With SevenNet-0 (machine-learned potential), we obtain for Zr4InC2S in P-6m2 a volume of the unit cell (Z = 1) of 137.1 Å³.